Computed values

[DFT (r2SCAN)] rhombohedral Fe3Cu4 (R3): net magnetization = 1.17 Bohr magnetons per atom
[DFT (r2SCAN)] BiTaO4 (Pnc2): energy above hull (E_hull) = 61 meV atom⁻¹, cohesive energy (E_coh) = 5.97 eV per atom, mass density = 9.16 g/cm^3, formation energy with SOC = -2.276 eV per atom [experiment: BiTaO4 (phase not stated): density = 9.149 g/cm³ (from XRD lattice parameters)]
[r2SCAN+rVV10] RbNaGa2Cl8 (R-3): me* = 0.59 m_e
[r2SCAN with HSE06 band edges] triclinic NdMoO4Br (P-1), O vacancy (V_O), site 2i at 0.18 0.51 0.46, in the growth that favours it most: formation energy E_f of the defect with charge 0 for a Fermi level at the top of the valence band = 2.77 eV, formation energy E_f of the defect with charge -1 for a Fermi level at the top of the valence band = 5.62 eV
[DFT (r2SCAN)] monoclinic Sc8Fe2Ga (C2/m): Sc 3d contribution to N(EF) in states per eV per Sc atom = 0.55, Fe 3d contribution to N(EF) in states per eV per Fe atom = 0.38, Ga 4s contribution to N(EF) in states per eV per Ga atom = 0.010, Ga 4p contribution to N(EF) in states per eV per Ga atom = 0.13
[DFT (PBEsol)] tetragonal ScRuCo2C (P4/mmm): elastic modulus C13 = 125.8 GPa, elastic modulus C33 = 521.1 GPa, elastic modulus C44 = 107.7 GPa, max. atomic spin moment ms = 0.514 μB, VRH Poisson's ratio = 0.275, polycrystalline P-wave velocity = 7.153 km/s
[PBEsol+DMFT at 600 K with a fixed double counting, paramagnetic] orthorhombic Fe2Co3Al (Cmmm), double counting: fixed, bands: pbesol, kelvin: 600: DMFT bandgap Eg in the PM phase = 0.0 eV, largest screened local moment along one axis from paramagnetic DMFT = 2.45 μB, max. local √⟨m_z²⟩ (DMFT) = 2.70 μB
[DFT (r2SCAN)] hexagonal KCrAlH6 (P-6m2): calculated minimum direct energy gap = 0.15 eV
[r2SCAN+rVV10] monoclinic Ba3AsOCl (P21/m): energy above hull (E_hull) = 62 meV atom⁻¹, cohesive energy (E_coh) = 4.56 eV per atom, mass density = 4.71 g/cm^3
[hybrid DFT (HSE06)] trigonal SrIr2P2 (P3221): average volume per atom = 18.3 Å³ per atom
[hybrid DFT (HSE06)] La2FeGaO6 (R32): highest magnetic moment on any atom = 3.98 μB, volume magnetization μ0M = 0.00 T, energy of the lowest non-ferromagnetic order relative to the ferromagnetic state = -123 meV per magnetic atom
[DFT (r2SCAN)] tetragonal Ti2Fe2Rh2InAl (P-4m2): plasma frequency = 2.82 eV, RMS Fermi velocity = 3.58 ×10⁵ m/s, λ × ρ0 = 24.1 ×10⁻¹⁶ Ω m², smallest intraband plasma frequency = 2.69 eV, largest principal plasma frequency = 3.07 eV, resistivity scaling figure of merit ρλ for the best axis = 21.3 ×10⁻¹⁶ Ω m²